Pb₆LaO₇Br (space group Cmcm) | r2SCAN+rVV10 | V_zz(La) 5.22 ×10²¹ V/m² | asymmetry parameter of the electric field gradient at La 0.46 | La quadrupolar coupling magnitude 26.0 MHz | max. NQR freq. (La) 5.45 MHz | V_zz(Br) -3.44 ×10²¹ V/m² | asymmetry parameter of the electric field gradient at Br 0.48
CsRbCuAs (space group Ama2) | r2SCAN+rVV10 | V_zz(Cs) -6.07 ×10²¹ V/m² | asymmetry parameter of the electric field gradient at Cs 0.06 | Cs quadrupolar coupling magnitude 0.503 MHz | max. NQR freq. (Cs) 0.108 MHz | V_zz(Rb) -3.17 ×10²¹ V/m² | asymmetry parameter of the electric field gradient at Rb 0.20
Sr₂Pd₃AgAs₄ (space group P4̄m2) | r²SCAN | V_zz(Sr) 0.84 ×10²¹ V/m² | asymmetry parameter of the electric field gradient at Sr 0.93 | Sr quadrupolar coupling magnitude 6.20 MHz | max. NQR freq. (Sr) 0.957 MHz | V_zz(Ag) 0.80 ×10²¹ V/m² | asymmetry parameter of the electric field gradient at Ag 0.00
SrRh₂Al₁₀ (space group Cmcm) | r²SCAN | V_zz(Sr) -0.62 ×10²¹ V/m² | asymmetry parameter of the electric field gradient at Sr 0.73 | Sr quadrupolar coupling magnitude 4.56 MHz | max. NQR freq. (Sr) 0.726 MHz | V_zz(Rh) -2.44 ×10²¹ V/m² | asymmetry parameter of the electric field gradient at Rh 0.93
ScCo2 (space group Fd-3m) | r²SCAN | V_zz(Sc) 0.00 ×10²¹ V/m² | V_zz(Co) -4.40 ×10²¹ V/m² | asymmetry parameter of the electric field gradient at Co 0.00 | Co quadrupolar coupling magnitude 44.7 MHz | max. NQR freq. (Co) 9.58 MHz
Sc₃Ru₃Ge₂Si (space group P6̄2m) | r²SCAN | V_zz(Si) -0.39 ×10²¹ V/m² | asymmetry parameter of the electric field gradient at Si 0.00
MgIr₂Ge (space group Cmcm) | r²SCAN | V_zz(Mg) -1.23 ×10²¹ V/m² | asymmetry parameter of the electric field gradient at Mg 0.52 | Mg quadrupolar coupling magnitude 5.94 MHz | max. NQR freq. (Mg) 1.70 MHz | V_zz(Ge) 8.44 ×10²¹ V/m² | asymmetry parameter of the electric field gradient at Ge 0.71
SrPtF6 (space group R-3) | r²SCAN | V_zz(Sr) -0.92 ×10²¹ V/m² | asymmetry parameter of the electric field gradient at Sr 0.00 | Sr quadrupolar coupling magnitude 6.76 MHz | max. NQR freq. (Sr) 1.13 MHz | V_zz(F) 21.2 ×10²¹ V/m² | asymmetry parameter of the electric field gradient at F 0.06